DFT results

According to HSE06 with spin–orbit coupling, electron carriers in CaTa₄O₁₁ (P6₃22, No. 182) has a maximum power factor divided by relaxation time at 600 K of 16 ×10¹⁰ W/(m K² s) and a maximum power factor divided by relaxation time at 900 K of 21 ×10¹⁰ W/(m K² s).

At the r2SCAN with spin–orbit coupling level, electron carriers in C₂₀H₁₂FeN₈Pt (P1̄, No. 2) (remark: The undoped crystal's own electrons and holes change the coefficient by 10 μV/K or more up to 10¹⁸ per cm³ at 900 K, and the second set's often at heavier doping and lower temperature too. Those values hang on the gap, and on giving electrons and holes the same relaxation time. r2SCAN usually makes a gap too narrow; The electrons are so heavy that they may hop rather than move in bands, which the calculation assumes) shows a maximum power factor divided by relaxation time at room temperature of 2.1 ×10¹⁰ W/(m K² s), a maximum power factor divided by relaxation time at 600 K of 1.3 ×10¹⁰ W/(m K² s) and a maximum power factor divided by relaxation time at 900 K of 1.0 ×10¹⁰ W/(m K² s).

At the r2SCAN with spin–orbit coupling level, hole carriers in Ca₂PtSnO₆ (P2₁/c, No. 14) shows a maximum power factor divided by relaxation time at room temperature of 6.4 ×10¹⁰ W/(m K² s), a maximum power factor divided by relaxation time at 600 K of 14 ×10¹⁰ W/(m K² s) and a maximum power factor divided by relaxation time at 900 K of 16 ×10¹⁰ W/(m K² s).

According to r2SCAN with spin–orbit coupling, electron carriers in In₂SiTe (I4̄2d, No. 122) (remark: The undoped crystal's own electrons and holes change the coefficient by 10 μV/K or more up to 10¹⁸ per cm³ at 900 K, and the second set's often at heavier doping and lower temperature too. Those values hang on the gap, and on giving electrons and holes the same relaxation time. r2SCAN usually makes a gap too narrow. HSE06 gives these bands a gap of 0.98 eV) has a maximum power factor divided by relaxation time at room temperature of 12 ×10¹⁰ W/(m K² s), a maximum power factor divided by relaxation time at 600 K of 42 ×10¹⁰ W/(m K² s) and a maximum power factor divided by relaxation time at 900 K of 80 ×10¹⁰ W/(m K² s).

According to HSE06 with spin–orbit coupling, hole carriers in chalcopyrite GaAs₀.₅P₀.₅ (I4̄2d, No. 122) has a maximum power factor divided by relaxation time at room temperature of 10 ×10¹⁰ W/(m K² s), a maximum power factor divided by relaxation time at 600 K of 34 ×10¹⁰ W/(m K² s) and a maximum power factor divided by relaxation time at 900 K of 67 ×10¹⁰ W/(m K² s).

According to HSE06 with spin–orbit coupling, electron carriers in CuGa(SO₄)₂ (C2/m, No. 12) has a maximum power factor divided by relaxation time at room temperature of 3.2 ×10¹⁰ W/(m K² s), a maximum power factor divided by relaxation time at 600 K of 8.9 ×10¹⁰ W/(m K² s) and a maximum power factor divided by relaxation time at 900 K of 18 ×10¹⁰ W/(m K² s).

At the HSE06 with spin–orbit coupling level, hole carriers in clinocervantite (SbO₂) shows a maximum power factor divided by relaxation time at room temperature of 10 ×10¹⁰ W/(m K² s), a maximum power factor divided by relaxation time at 600 K of 21 ×10¹⁰ W/(m K² s) and a maximum power factor divided by relaxation time at 900 K of 28 ×10¹⁰ W/(m K² s).

According to r2SCAN with spin–orbit coupling, hole carriers in AgMgInSe₃ (Cm, No. 8) (remark: The undoped crystal's own electrons and holes change the coefficient by 10 μV/K or more up to 10¹⁸ per cm³ at 600 K and up to 10¹⁹ at 900 K, and the second set's often at heavier doping and lower temperature too. Those values hang on the gap, and on giving electrons and holes the same relaxation time. r2SCAN usually makes a gap too narrow. HSE06 gives these bands a gap of 1.21 eV) has a maximum power factor divided by relaxation time at room temperature of 14 ×10¹⁰ W/(m K² s), a maximum power factor divided by relaxation time at 600 K of 26 ×10¹⁰ W/(m K² s) and a maximum power factor divided by relaxation time at 900 K of 35 ×10¹⁰ W/(m K² s).

At the HSE06 with spin–orbit coupling level, hole carriers in AgNbS₃ (Cmcm, No. 63) shows a maximum S²σ/τ at 600 K for abs(S) ≥ 100 μV/K of 10 ×10¹⁰ W/(m K² s) and a maximum S²σ/τ at 900 K for abs(S) ≥ 100 μV/K of 22 ×10¹⁰ W/(m K² s).

At the r2SCAN with spin–orbit coupling level, hole carriers in LiLa₄CuO₈ (Cmmm, No. 65) (remark: The undoped crystal's own electrons and holes change the coefficient by 10 μV/K or more up to 10¹⁹ per cm³ at 900 K, and the second set's often at heavier doping and lower temperature too. Those values hang on the gap, and on giving electrons and holes the same relaxation time. r2SCAN usually makes a gap too narrow. HSE06 gives these bands a gap of 2.64 eV) shows a maximum power factor divided by relaxation time at room temperature of 13 ×10¹⁰ W/(m K² s), a maximum power factor divided by relaxation time at 600 K of 19 ×10¹⁰ W/(m K² s) and a maximum power factor divided by relaxation time at 900 K of 19 ×10¹⁰ W/(m K² s).

At the r2SCAN with spin–orbit coupling level, electrons in C2H2BrN3Zn (P21/c) shows a maximum power factor divided by relaxation time at room temperature of 9.1 ×10¹⁰ W/(m K² s) and a maximum power factor divided by relaxation time at 600 K of 10 ×10¹⁰ W/(m K² s).

According to HSE, electron carriers in NaSmSe₂ (R3̄m, No. 166) has a maximum power factor divided by relaxation time at room temperature of 12 ×10¹⁰ W/(m K² s), a maximum power factor divided by relaxation time at 600 K of 32 ×10¹⁰ W/(m K² s) and a maximum power factor divided by relaxation time at 900 K of 57 ×10¹⁰ W/(m K² s).

At the HSE06 with spin–orbit coupling level, electron carriers in Ba₅PtSe₄ (I4/mmm, No. 139) shows a maximum power factor divided by relaxation time at room temperature of 7.7 ×10¹⁰ W/(m K² s), a maximum power factor divided by relaxation time at 600 K of 14 ×10¹⁰ W/(m K² s) and a maximum power factor divided by relaxation time at 900 K of 20 ×10¹⁰ W/(m K² s).

At the r2SCAN with spin–orbit coupling level, electrons in monoclinic BaBiO3 (C2/m) (remark: The undoped crystal's own electrons and holes change the coefficient by 10 μV/K or more up to 10¹⁸ per cm³ at 300 K, up to 10¹⁹ at 600 K and up to 10²⁰ at 900 K, and the second set's often at heavier doping and lower temperature too. Those values hang on the gap, and on giving electrons and holes the same relaxation time. r2SCAN usually makes a gap too narrow. HSE06 gives these bands a gap of 0.59 eV) shows a maximum power factor divided by relaxation time at room temperature of 6.2 ×10¹⁰ W/(m K² s), a maximum power factor divided by relaxation time at 600 K of 21 ×10¹⁰ W/(m K² s) and a maximum power factor divided by relaxation time at 900 K of 40 ×10¹⁰ W/(m K² s).

According to r2SCAN with spin–orbit coupling, electrons in α-BeCl2 (Ibam) has a maximum power factor divided by relaxation time at room temperature of 5.7 ×10¹⁰ W/(m K² s), a maximum power factor divided by relaxation time at 600 K of 19 ×10¹⁰ W/(m K² s) and a maximum power factor divided by relaxation time at 900 K of 38 ×10¹⁰ W/(m K² s).

At the HSE06 with spin–orbit coupling level, hole carriers in AlSiO₃ (P3̄1m, No. 162) shows a maximum power factor divided by relaxation time at room temperature of 6.0 ×10¹⁰ W/(m K² s), a maximum power factor divided by relaxation time at 600 K of 23 ×10¹⁰ W/(m K² s) and a maximum power factor divided by relaxation time at 900 K of 42 ×10¹⁰ W/(m K² s).

According to r2SCAN with spin–orbit coupling, electron carriers in CsBeF₃ (Pnma, No. 62) has a maximum power factor divided by relaxation time at room temperature of 3.0 ×10¹⁰ W/(m K² s), a maximum power factor divided by relaxation time at 600 K of 8.8 ×10¹⁰ W/(m K² s) and a maximum power factor divided by relaxation time at 900 K of 16 ×10¹⁰ W/(m K² s).

According to r2SCAN with spin–orbit coupling, hole carriers in LiTbO₂ (Pnma, No. 62) (remark: The holes are so heavy that they may hop rather than move in bands, which the calculation assumes) has a maximum power factor divided by relaxation time at room temperature of 24 ×10¹⁰ W/(m K² s), a maximum power factor divided by relaxation time at 600 K of 30 ×10¹⁰ W/(m K² s) and a maximum power factor divided by relaxation time at 900 K of 31 ×10¹⁰ W/(m K² s).

According to HSE06 with spin–orbit coupling, hole carriers in ZnBeSe₂ (Cm, No. 8) has a maximum power factor divided by relaxation time at room temperature of 6.8 ×10¹⁰ W/(m K² s), a maximum power factor divided by relaxation time at 600 K of 24 ×10¹⁰ W/(m K² s) and a maximum power factor divided by relaxation time at 900 K of 45 ×10¹⁰ W/(m K² s).

According to r2SCAN with spin–orbit coupling, hole carriers in BaLa₂Se₄ (I4̄2d, No. 122) has a maximum power factor divided by relaxation time at room temperature of 17 ×10¹⁰ W/(m K² s), a maximum power factor divided by relaxation time at 600 K of 34 ×10¹⁰ W/(m K² s) and a maximum power factor divided by relaxation time at 900 K of 43 ×10¹⁰ W/(m K² s).

At the r2SCAN with spin–orbit coupling level, electrons in CuI (P-3m1) shows a maximum S²σ/τ at room temperature for abs(S) ≥ 100 μV/K of 2.1 ×10¹⁰ W/(m K² s) and a maximum S²σ/τ at 600 K for abs(S) ≥ 100 μV/K of 5.9 ×10¹⁰ W/(m K² s).

According to r2SCAN with spin–orbit coupling, electron carriers in CuInS₂ (Pna2₁, No. 33) (remark: The undoped crystal's own electrons and holes change the coefficient by 10 μV/K or more up to 10¹⁸ per cm³ at 600 K and up to 10¹⁹ at 900 K, and the second set's often at heavier doping and lower temperature too. Those values hang on the gap, and on giving electrons and holes the same relaxation time. r2SCAN usually makes a gap too narrow. HSE06 gives these bands a gap of 1.21 eV) has a maximum power factor divided by relaxation time at room temperature of 1.1 ×10¹⁰ W/(m K² s), a maximum power factor divided by relaxation time at 600 K of 3.2 ×10¹⁰ W/(m K² s) and a maximum power factor divided by relaxation time at 900 K of 5.9 ×10¹⁰ W/(m K² s).

At the r2SCAN with spin–orbit coupling level, electron carriers in LiBeAs (P4/nmm, No. 129) shows a maximum S²σ/τ at room temperature for abs(S) ≥ 100 μV/K of 4.4 ×10¹⁰ W/(m K² s).

According to HSE06 with spin–orbit coupling, electron carriers in VSbO₂F₆ (P1̄, No. 2) (remark: The electrons are so heavy that they may hop rather than move in bands, which the calculation assumes) has a maximum power factor divided by relaxation time at room temperature of 4.6 ×10¹⁰ W/(m K² s), a maximum power factor divided by relaxation time at 600 K of 3.2 ×10¹⁰ W/(m K² s) and a maximum power factor divided by relaxation time at 900 K of 3.1 ×10¹⁰ W/(m K² s).

At the HSE06 with spin–orbit coupling level, electrons in AgV3O8 (P21/m) shows a maximum power factor divided by relaxation time at room temperature of 13 ×10¹⁰ W/(m K² s), a maximum power factor divided by relaxation time at 600 K of 21 ×10¹⁰ W/(m K² s) and a maximum power factor divided by relaxation time at 900 K of 25 ×10¹⁰ W/(m K² s).

At the HSE06 with spin–orbit coupling level, hole carriers in In₃SbS₆ (P2₁/m, No. 11) shows a maximum power factor divided by relaxation time at room temperature of 8.5 ×10¹⁰ W/(m K² s), a maximum power factor divided by relaxation time at 600 K of 16 ×10¹⁰ W/(m K² s) and a maximum power factor divided by relaxation time at 900 K of 21 ×10¹⁰ W/(m K² s).

At the HSE06 with spin–orbit coupling level, hole carriers in sulvanite-type Cu₃TaS₄ shows a maximum power factor divided by relaxation time at room temperature of 16 ×10¹⁰ W/(m K² s), a maximum power factor divided by relaxation time at 600 K of 41 ×10¹⁰ W/(m K² s) and a maximum power factor divided by relaxation time at 900 K of 58 ×10¹⁰ W/(m K² s).

At the r2SCAN with spin–orbit coupling level, hole carriers in Pb₇SnTe₈ (Fm3̄m, No. 225) (remark: The undoped crystal's own electrons and holes change the coefficient by 10 μV/K or more up to 10¹⁹ per cm³ at 300 K, up to 10¹⁹ at 600 K and up to 10²⁰ at 900 K, and the second set's often at heavier doping and lower temperature too. Those values, of which some even have their sign reversed, hang on the overlap, and on giving electrons and holes the same relaxation time. r2SCAN can close a real gap. HSE06 gives these bands no gap) shows a maximum power factor divided by relaxation time at room temperature of 51 ×10¹⁰ W/(m K² s), a maximum power factor divided by relaxation time at 600 K of 81 ×10¹⁰ W/(m K² s) and a maximum power factor divided by relaxation time at 900 K of 95 ×10¹⁰ W/(m K² s).

According to HSE06 with spin–orbit coupling, hole carriers in Cs₂Hg₃Ge₂S₈ (P1̄, No. 2) has a maximum power factor divided by relaxation time at room temperature of 13 ×10¹⁰ W/(m K² s), a maximum power factor divided by relaxation time at 600 K of 20 ×10¹⁰ W/(m K² s) and a maximum power factor divided by relaxation time at 900 K of 21 ×10¹⁰ W/(m K² s).

According to HSE06 with spin–orbit coupling, hole carriers in Ga₂GeTe (I4̄2d, No. 122) has a maximum power factor divided by relaxation time at room temperature of 6.1 ×10¹⁰ W/(m K² s), a maximum power factor divided by relaxation time at 600 K of 23 ×10¹⁰ W/(m K² s) and a maximum power factor divided by relaxation time at 900 K of 46 ×10¹⁰ W/(m K² s).

According to HSE06 with spin–orbit coupling, electron carriers in Sr₃Al₄O₉ (P1̄, No. 2) has a maximum power factor divided by relaxation time at room temperature of 2.7 ×10¹⁰ W/(m K² s), a maximum power factor divided by relaxation time at 600 K of 7.5 ×10¹⁰ W/(m K² s) and a maximum power factor divided by relaxation time at 900 K of 13 ×10¹⁰ W/(m K² s).

According to r2SCAN with spin–orbit coupling, electron carriers in ordered CdSe₀.₂S₀.₈ (R3m, No. 160) has a maximum power factor divided by relaxation time at room temperature of 1.5 ×10¹⁰ W/(m K² s), a maximum power factor divided by relaxation time at 600 K of 4.1 ×10¹⁰ W/(m K² s) and a maximum power factor divided by relaxation time at 900 K of 7.7 ×10¹⁰ W/(m K² s).